Calculated properties

rVV10 gives Mg2AsP3 [C2, No. 5] a conventional cell volume of 270.6 Å³, a number of atoms in the cell of 12 and a volume per atom of 22.55 Å³.
r2SCAN predicts that NbMoCo [I4mm, No. 107] has a conventional cell volume of 86.77 Å³, a number of formula units Z of 2 and a volume per atom of 14.46 Å³.
r2SCAN gives Sc4AuInC2 [P-6m2] a conventional cell volume of 141.1 Å³, a number of formula units Z of 1 and a volume per atom of 17.64 Å³.
r2SCAN predicts that KLiZnGeP4 [I-4, No. 82] has a conventional cell volume of 375.2 Å³ and a number of atoms in the cell of 16.
PBEsol gives Ba2ZrTiO6 [P4/mmm] a conventional cell volume of 136.2 Å³, a number of formula units Z of 1 and a volume per atom of 13.62 Å³.
HSE06 gives AgCuGa2TeS3 [Cm, No. 8] a conventional cell volume (16 atoms) of 355.0 Å³ and a volume per atom of 22.18 Å³.
r²SCAN+D3(BJ) predicts that Ge4S2Se5Te [P3m1, No. 156] has a conventional cell volume of 271.5 Å³ and a number of atoms in the cell of 12.
r²SCAN+rVV10 gives ScCoNi3As4 [P3m1, No. 156] a conventional cell volume (72 atoms) of 1082 Å³.